Simulation summary

r²SCAN+rVV10 run on Cu2MgSiTe4 (space group I-42m) finished: quadrupole coupling size (Mg) = 3.11 MHz, highest NQR line (Mg) = 0.934 MHz, field gradient Vzz (Si) = 0.045 ×10²¹ V/m², field gradient's asymmetry (Si) = 0.00, field gradient Vzz (Te) = 42.4 ×10²¹ V/m², field gradient's asymmetry (Te) = 0.02
r²SCAN+rVV10 with HSE06 band edges run on Sn2O3 (space group R-3), C on O's site, in the growth that favours it most finished: formation energy with Fermi level in mid gap = 3.76 eV
DFT-r2SCAN run on Y3Cu3Si (space group C2/m) finished: volume = 20.2 Å³/atom
DFT-r2SCAN run on GdBi2O4I (space group P4/mmm) finished: electrons per atom (filled shells, Bi 6p) = 1.5, band centre from the valence band top (filled shells, Bi 6p) = -3.69 eV, electrons per atom (filled shells, O 2p) = 5.0, band centre from the valence band top (filled shells, O 2p) = -2.64 eV, electrons per atom (filled shells, I 5p) = 5.5, band centre from the valence band top (filled shells, I 5p) = -1.43 eV
DFT-PBEsol run on WPdNi2 (space group I-4m2) finished: formation energy = -0.07 eV/atom
PET-OMAD-S (machine-learned potential) run on K2TaNbO6 (space group R3m) finished: elastic constant C44 = 42.28 GPa, Poisson's ratio (Hill average) = 0.329, longitudinal speed of sound in a polycrystal = 6.026 km/s, transverse speed of sound in a polycrystal = 3.046 km/s, elastic Debye temperature = 435.5 K
r²SCAN + SOC run on Zr2TiPd4Sb4 (space group I-42m) (remark: The undoped crystal's own electrons and holes change the coefficient by 10 μV/K or more up to 10¹⁸ per cm³ at 600 K and up to 10¹⁹ at 900 K, and the second set's often at heavier doping and lower temperature too. Those values hang on the gap, and on giving electrons and holes the same relaxation time. HSE06 gives these bands a gap of 0.79 eV) finished: undoped Seebeck coefficient (300 K) = 258 μV/K, undoped Seebeck coefficient (600 K) = 99 μV/K, undoped Seebeck coefficient (900 K) = 43 μV/K
r²SCAN+U run on Co2O3 (space group Pbca), 300 K finished: lattice thermal conductivity within one 100 nm grain (a) = 30 W/(m K), lattice thermal conductivity within one 100 nm grain (b) = 29 W/(m K), lattice thermal conductivity within one 100 nm grain (c) = 18 W/(m K)
r²SCAN+U run on SrMnF6 (space group P-31c) finished: mean spins with what they induce (Mn) = 3 μB
DFT-r2SCAN run on SrMg4Au2 (space group P4_2/mnm) finished: plasma frequency = 4.71 eV, rms Fermi velocity = 7.19 ×10⁵ m/s, resistivity times mean free path = 16.9 ×10⁻¹⁶ Ω m², lowest plasma frequency = 4.25 eV, highest plasma frequency = 5.53 eV, resistivity times mean free path along best axis = 13.2 ×10⁻¹⁶ Ω m²
r²SCAN+rVV10 run on LiTl2GeCl5 (space group Cmc2_1) finished: formation energy = -1.31 eV/atom
r²SCAN with HSE06 band edges run on ordered Hf0.5Ti0.5O2 (space group P2/c), Al_Ti defect finished: transition level below conduction band (+1/0) = 4.08 eV, transition level above valence band (0/-1) = 0.97 eV, transition level below conduction band (0/-1) = 3.86 eV
r²SCAN+U and HSE06 run on CrVMoO7 (space group P-1) finished: electronic permittivity = 4.02, ionic permittivity = 3.97, refractive index = 2.00, birefringence = 0.132, reflectance below the gap = 0.112, electronic polarisability = 16.7 Å³ per formula unit
r²SCAN+rVV10 run on nickel(111) on a BaO-terminated barium titanate (001) substrate (remark: the interface didn't stay intact) finished: spacing = 2.35 Å
r²SCAN+rVV10 run on C6H14Cl2FeNO5 (space group P-1) finished: calculated least direct gap = 1.98 eV
r²SCAN + SOC run on Ti3Sn7O20 (space group Cmmm), free holes finished: Seebeck coefficient at 600 K (doping 1e+18 per cm³) = 643 μV/K, Seebeck coefficient at 600 K (doping 1e+19 per cm³) = 446 μV/K, Seebeck coefficient at 600 K (doping 1e+20 per cm³) = 253 μV/K, Seebeck coefficient at 600 K (doping 1e+21 per cm³) = 95 μV/K